Compound, Space group, Method, Result
MoNiSi2, No. 129, DFT (LDA), volume of the conventional unit cell 101.0 Å³; number of atoms in the cell 8
β-CuBr, No. 186, r2SCAN+D3(BJ), unit-cell volume 88.68 Å³; number of formula units Z 2
La4InTe2S, I4/mmm, DFT-PBEsol, unit cell volume 495.6 Å³; number of atoms in the cell 16; volume per atom 30.97 Å³
PdV2Se6, C2/m, r2SCAN+D3(BJ), unit cell volume 357.2 Å³; number of formula units Z 2; volume per atom 19.85 Å³
YInO3, Pnma, DFT-HSE06, cell volume V 257.6 Å³; number of atoms in the cell 20
TlMnSe2, No. 194, DFT-r2SCAN, unit-cell volume (Z = 2) 191.0 Å³; volume per atom 23.87 Å³
CoRe2O8, C2/m, r2SCAN+rVV10, volume of the unit cell (Z = 2) 312.0 Å³
Li2ZrF6, No. 136, DFT-r2SCAN, conventional cell volume 207.2 Å³; number of formula units Z 2